Simulation summary

We ran r2SCAN+rVV10 on anti-CdCl2-type CY2 and found that its volume of the conventional unit cell (hexagonal axes) is 206.5 Å³ and its number of atoms in the cell is 9.

We ran MACE-MPA-0 (machine-learned potential) on ordered PbS0.6Se0.2Te0.2 in Imm2 and found that its cell volume V is 590.5 Å³ and its number of atoms in the cell is 20.

We ran SCAN on CaMgSe2 in P4/mmm and found that its unit cell volume (4 atoms) is 94.07 Å³.

When Li2MoO6Te in P21/c is calculated with vdW-DF-cx, the unit-cell volume is 484.8 Å³ and the number of atoms in the cell is 40.

We ran DFT (r2SCAN) on Ba2AuIn3 in Cm and found that its conventional cell volume (Z = 2) is 373.7 Å³.

When HgTe4Zn3 in Pmm2 is calculated with WC, the unit cell volume is 244.1 Å³, the number of formula units Z is 1 and the volume per atom is 30.51 Å³.

We ran r2SCAN+rVV10 on NdRbSe4 in P4/nbm and found that its cell volume is 347.5 Å³ and its number of atoms in the cell is 12.

When Heusler NbNi2Sn is calculated with N12, the volume of the unit cell is 229.6 Å³ and the number of formula units Z is 4.

When As3Ru4S4Sb in P1 is calculated with PET-OMAD-S (machine-learned potential), the unit cell volume is 198.1 Å³ and the number of atoms in the cell is 12.

When Pt4S3Se3Te2 in Pm is calculated with PET-OMat-S (machine-learned potential) (remark: doubtful: it relaxed to a cell whose proportions differ from the given one's by over 8%), the unit-cell volume is 286.0 Å³, the number of formula units Z is 1 and the volume per atom is 23.83 Å³.

We ran DFT (PBEsol) on Pd4Si in P4/nmm and found that its unit-cell volume is 148.5 Å³ and its number of formula units Z is 2.

We ran DFT (PBEsol) on SrMgPd6 in P4/mmm and found that its unit cell volume (8 atoms) is 131.4 Å³.

When N7W3Zr4 in C2/m is calculated with DFT (r2SCAN), the unit cell volume (28 atoms) is 318.3 Å³ and the volume per atom is 11.37 Å³.

We ran PET-OMAD-S (machine-learned potential) on Bi-IV and found that its cell volume V (16 atoms) is 493.4 Å³.

We ran HSE06+D3 on C6H10INPbS2 in P-1 and found that its volume of the unit cell (42 atoms) is 536.3 Å³.

We ran rigid-ion Morse (force field) on O4SiZr in Pmn21 and found that its volume of the conventional unit cell (12 atoms) is 127.2 Å³.

When AgI in P63/mmc is calculated with r2SCAN+D4, the unit cell volume (Z = 2) is 126.0 Å³.

We ran hybrid DFT (HSE06) on Dy2O2Te in C2/c and found that its unit cell volume is 384.2 Å³ and its number of formula units Z is 4.

We ran PET-OMat-S (machine-learned potential) on wurtzite AlN in P63mc and found that its unit cell volume (Z = 2) is 42.53 Å³ and its volume per atom is 10.63 Å³.

When LuRu3C in Pm-3m is calculated with DFT (PBEsol), the unit cell volume (5 atoms) is 68.05 Å³.

We ran DFT (r2SCAN) on CaTaWC in P63mc and found that its volume of the conventional unit cell is 136.6 Å³ and its number of atoms in the cell is 8.

We ran r2SCAN+SOC on Nb2Al in I4/mmm and found that its volume of the conventional unit cell (6 atoms) is 104.5 Å³ and its volume per atom is 17.42 Å³.

When AlAsGa2In3P5 in P1 is calculated with PET-OMAD-S (machine-learned potential), the unit cell volume (Z = 2) is 554.3 Å³.

When GePtS2Se2 in Imm2 is calculated with PET-OMat-S (machine-learned potential), the unit cell volume (Z = 4) is 531.0 Å³.